* GaAlTe2 in P-6m2, at 300 K: r2SCAN+rVV10 median speed of heat-carrying phonons along the lowest-κ direction 1.5 km s⁻¹, median phonon scattering time for heat-carrying modes in the direction of poorest heat conduction 100 ps